DFT results

| Compound | Space group | System | Functional | Remark | Result |
|---|---|---|---|---|---|
| NiAu | R-3m | on the lattice of PtAu | PBEsol+SOC | - | electronic density of states near the Fermi level (within about 0.2 eV) 1.506 states/eV per atom; highest spin moment of any atom 0.563 μ_B; maximum absolute local orbital moment 0.086 μ_B |
| C$_6$H$_{38}$B$_2$MgN$_{18}$ | R$\bar{3}$ | - | r2SCAN+rVV10 | - | E above hull 128 meV atom⁻¹; cohesive energy E$_c$ 3.92 eV per atom; volumetric mass density 1.28 g/cc |
| BaNd$_2$CoO$_5$ | Immm | (013) face, outermost layer CoO, subsurface O, from the bulk band edges | HSE06 | 4f levels left out | conduction band minimum below the vacuum level 1.74 eV |
| LuOsB$_4$ | Pbam | - | r2SCAN | - | calculated band gap E$_g$ 0.00 eV |